niobium(110) (Im3̄m) on top of thallium bromide (110) (Pm3̄m)
functional: r²SCAN+rVV10
remark: this method failed a lab check: work of separation
W_sep: 1.33 J m⁻²

Cu₂LaRa₂TlO₇ (Pmm2, #25)
functional: r²SCAN+U
Cu-site μ_spin magnitude (incl. SOC): 0.57 μB

RuWTa₄ (P4/mmm, #123)
functional: r2SCAN meta-GGA
formation energy from the elements: -0.25 eV per atom

ZnSnPb₂S₄ (Pm, #6)
functional: GGA-PBEsol
formation energy from the elements: -0.46 eV per atom

CsRbK4Bi2 (P-6m2)
functional: r²SCAN+rVV10
cesium 5p occupation number per atom: 6.0
occupied Cs 5p band center relative to the valence band maximum: -9.61 eV
rubidium 4p occupation number per atom: 6.0
occupied Rb 4p band center relative to the valence band maximum: -12.30 eV
potassium 3p occupation number per atom: 6.0
occupied K 3p band center relative to the valence band maximum: -15.28 eV

AlCdCuTe₃ (Cm, #8)
functional: r²SCAN + spin-orbit coupling
SOC-induced valence-band spin splitting: 1 meV
k-linear spin-splitting coefficient of the valence band: 0.09 eV Å
spin-splitting energy ΔE (CB): 1 meV
SOC-induced spin-splitting parameter α (conduction band): 0.11 eV Å

Ba₄As (Fdd2, #43)
functional: r²SCAN+rVV10
interstitial electron count per f.u.: 0.15

HfSiO₄ (hafnium orthosilicate) (F4̄3m, #216)
functional: mBJ
computed band gap Eg: 7.99 eV
experiment: HfSiO4 (amorphous): band gap = 6.0 eV

Ag₂BaSiS₃Se (Cm, #8)
functional: r²SCAN+D3(BJ)
remark: doubtful: it includes the strain energy of another functional's geometry
formation energy from the elements: -1.06 eV per atom

InPt₆Ta (P4/mmm, #123)
functional: r2SCAN meta-GGA
remark: metallic, and in good metals electrons carry most of the heat
B/G: 2.60
longitudinal sound velocity: 4.37 km/s
transverse elastic wave velocity vt: 2.20 km/s
vm: 2.47 km/s
θ_Debye: 293 K
amorphous limit of the lattice thermal conductivity: 0.77 W m⁻¹ K⁻¹

half-Heusler SnPdHf
functional: r2SCAN meta-GGA
formation energy from the elements: -0.77 eV per atom

AlW₃Zr₂ (R3̄m, #166)
functional: LDA+SOC
density of electronic states g(E) within roughly 0.2 eV on either side of the Fermi level: 0.923 states/eV per atom